1. beta-KSbP2Se6: GGA-PBE unit-cell volume (20 atoms) 599.6 Å³
2. Ce2CoGe (Pmmn): r²SCAN unit cell volume (8 atoms) 180.2 Å³
3. InGaSn4P2 (P-6m2): PET-MAD-S 1.6 (machine-learned potential) cell volume V 193.0 Å³, number of atoms in the cell 8
4. Al7P3SbAs3 (#1): GGA-PBE volume of the unit cell (Z = 1) 323.9 Å³
5. Ge3Si3N8 (#44): PET-MAD-S 1.6 (machine-learned potential) cell volume 252.4 Å³, number of formula units Z 2
6. SnAg3Pt12 (#123): GGA-PBEsol unit cell volume (16 atoms) 247.4 Å³, volume per atom 15.47 Å³
7. PdFe2CoNi (P4mm): PET-OMat-S (machine-learned potential) unit cell volume 122.5 Å³, number of atoms in the cell 10, volume per atom 12.25 Å³
8. NbTaTi2O8 (#12): GGA-PBE cell volume (24 atoms) 273.8 Å³
9. Nb12RuAu3 (Pmmm): r²SCAN conventional cell volume (16 atoms) 281.1 Å³
10. CuBa2O2Cl (#166): r2SCAN+rVV10 unit cell volume (hexagonal axes) 443.0 Å³, number of atoms in the cell 18, volume per atom 24.61 Å³
11. zinc-blende CdSe (F-43m): optB86b-vdW cell volume (8 atoms) 232.5 Å³, volume per atom 29.07 Å³
12. Mg3BN3 (magnesium boronitride) (#123): GGA-PBEsol conventional cell volume (Z = 1) 74.66 Å³, volume per atom 10.67 Å³
13. VNb3S10 (#6): PET-MAD-S 1.6+D3(BJ) (machine-learned potential) volume of the unit cell (Z = 1) 374.2 Å³
14. BeNi3Fe2 (#123): r²SCAN cell volume V 62.04 Å³, number of atoms in the cell 6
15. RbCsH2 (#166): GGA-PBEsol unit-cell volume (hexagonal axes) 339.0 Å³, number of formula units Z 3
16. Ag2MnLi2Ge3 (#224): GGA-PBE volume of the conventional unit cell 269.3 Å³, number of atoms in the cell 16
17. Cd2Li2Cs2Te3Se (#5): r2SCAN+D3(BJ)-ATM volume of the unit cell 646.6 Å³, number of atoms in the cell 20, volume per atom 32.33 Å³
18. YAl2N3 (P3m1): MACE-MPA-0 (machine-learned potential) unit-cell volume (Z = 1) 78.80 Å³, volume per atom 13.13 Å³
19. BiSbSe3 (#160): PET-OMat-S+D3(BJ) (machine-learned potential) volume of the unit cell (hexagonal axes) 410.5 Å³, number of formula units Z 3
20. NiY2BaO5 (#71): r²SCAN (remark: not the ground state) cell volume V (18 atoms) 245.7 Å³, volume per atom 13.65 Å³
21. PrLuSe3 (Cmcm): RPBE volume of the conventional unit cell (Z = 4) 550.4 Å³
22. Sn2CsBr5 (#140): r2SCAN+rVV10 unit cell volume 1081 Å³, number of atoms in the cell 32
23. Cu10Ni5Co (#65): EAM (force field) conventional cell volume 367.6 Å³, number of atoms in the cell 32, volume per atom 11.49 Å³
24. PtRuO4 (#14): MACE-MPA-0 (machine-learned potential) unit cell volume (12 atoms) 133.8 Å³
25. Al7AsSb6 (#119): PET-OMat-S (machine-learned potential) cell volume 817.7 Å³, number of atoms in the cell 28
26. Bi2Sn2Mg (#166): r²SCAN unit-cell volume (hexagonal axes, 15 atoms) 451.8 Å³, volume per atom 30.12 Å³
27. Ga3InAl2As2Sb4 (#5): SevenNet-l3i5 (machine-learned potential) cell volume (Z = 2) 559.3 Å³, volume per atom 23.31 Å³
28. AlGaO3 (#155): GGA-PBE volume of the conventional unit cell (hexagonal axes) 282.6 Å³, number of atoms in the cell 30, volume per atom 9.421 Å³
29. CaMnSn (P4/nmm): GGA-PBEsol (remark: not the ground state) volume of the conventional unit cell (6 atoms) 142.7 Å³
30. Sc6AsS4 (#63): GGA-PBEsol unit cell volume (44 atoms) 789.8 Å³, volume per atom 17.95 Å³
31. cubic barium lead oxide: MACE-MPA-0 (machine-learned potential) unit-cell volume (5 atoms) 82.39 Å³
32. Pb4SSe3 (#65): HSE volume of the unit cell 458.1 Å³, number of formula units Z 2